Compound & Space group & System & Functional & Result & measured \\
\hline
ordered Hf$_{0.875}$Zr$_{0.125}$O$_2$ & P-1, #2 & V$_{\mathrm{Hf}}$, lattice site 2i, frac. coords [0.33, 0.09, 0.97] & HSE06 & (0/-1) CTL above the VBM 1.96 eV; (0/-1) CTL below the CBM 3.63 eV; (-1/-4) CTL above the VBM 1.98 eV; (-1/-4) CTL below the CBM 3.60 eV & - \\
silicon(IV) oxide & P2$_1$, #4 & strained +4.5% in shear between [100] and [010] & MS0 & computed band gap 6.22 eV & unstrained SiO2 (phase not stated): band gap = 9.0 eV (300 K) \\
Ni$_3$AlGe & P-1, #2 & - & r2SCAN & heat of formation -0.34 eV/atom & - \\
RbHg3Br7 & C2/m & - & r2SCAN+rVV10 & electron band mass 0.41 m0 & - \\